CsTe2O6 [R-3m], (01-12) surface | DFT-r2SCAN | E_surf: 0.67 J m⁻²
Cu2MgGeSe4 [I-4], (213) surface | r2SCAN+rVV10 (remark: may be polar) | E_surf: 0.65 J m⁻²
NbWTc2 (331) [Fm-3m] | DFT-r2SCAN | E_surf: 2.99 J m⁻²
Ta2Ru (001) [I4/mmm], 14.5 Å thick layer | HISS+SOC (remark: doubtful: it includes the strain energy of another functional's geometry) | E_surf: 4.44 J m⁻²
AlTiSiN (11-20) [P6_3mc], 4.2 Å thick layer | MACE-MPA-0 (machine-learned potential) (remark: doubtful: the cells may differ in a second way, such as a distortion that only some of them made, so their differences needn't come from the stated change) | E_surf: 1.01 J m⁻²
MnFe3Al4 (001) [P4/mmm] | DFT-r2SCAN | E_surf: 2.23 J m⁻²
Sr7NiGa16Te16Se16 (101) [P2], spin-restricted | DFT-r2SCAN | E_surf: 0.22 J m⁻²
Zr4Zn2N (331) [Fd-3m] | r2SCAN+rVV10 | E_surf: 2.25 J m⁻²
HfSnSe3 (11-20) [R3m] | r2SCAN+rVV10 | E_surf: 0.80 J m⁻²
Sr2Pt6Si [R-3m], (0001) surface | DFT-r2SCAN | E_surf: 1.03 J m⁻²
CsSbO2 (010) [C2/c], outermost layer Cs, subsurface Sb | DFT-r2SCAN | E_surf: 0.13 J m⁻²
Ba2MgIrO6 (100) [Fm-3m] | DFT-r2SCAN (remark: may be polar) | E_surf: 1.28 J m⁻²
Mo2Tc2C3 [P-6m2], (20-23) surface | DFT-r2SCAN | E_surf: 3.32 J m⁻²
Pd5Se2 (001) [C2/c], 13.6 Å thick layer | DFT-HSE06 (remark: doubtful: it includes the strain energy of another functional's geometry) | E_surf: 0.78 J m⁻²
Ba2Sr2CaTi5O15 [Pm], (102) surface | DFT-r2SCAN | E_surf: 1.13 J m⁻²
GaAl3BAs5 [Imm2], (100) surface, 5.8 Å film | DFT-PBEsol | E_surf: 0.83 J m⁻²
Ti2Se [Pnnm], (100) surface, ending in Se over TiSe | DFT-r2SCAN | E_surf: 1.13 J m⁻²
LaFe5P3 [Cmcm], (010) surface | DFT-r2SCAN | E_surf: 1.24 J m⁻²
CoZn (101) [P4/mmm] | DFT-r2SCAN | E_surf: 1.51 J m⁻²
SrPdGa3 [Cmcm], (011) surface | DFT-r2SCAN | E_surf: 0.93 J m⁻²
ordered In0.25Al0.75P0.5As0.5 (010) [Cm], 6.0 Å thick layer | DFT-HSE06 | E_surf: 0.86 J m⁻²
Al6F19 (010) [P1] | DFT-r2SCAN | E_surf: 0.87 J m⁻²
HfPo (10-10) [P6_3/mmc], 6.4 Å thick layer | DFT-HSE06 (remark: doubtful: it includes the strain energy of another functional's geometry) | E_surf: 0.03 J m⁻²
TaNb2Co9 (0001) [R-3m], 18.5 Å thick layer | DFT-PBEsol | E_surf: 2.92 J m⁻²